Calculations on Hg2ZnSeTe2 [Imm2] (at 3 GPa) with rev-vdW-DF2 (remark: doubtful: the pseudopotential, basis or grid may have caused an error) yield a lowest q = 0 optical phonon frequency ν_opt (minus sign if imaginary) of -80.13 cm-1.

Calculations on rhombohedral AlPtSr2 [R3m] with BEEF-vdW yield a lowest q = 0 optical phonon frequency ν_opt (minus sign if imaginary) of 67.49 cm-1.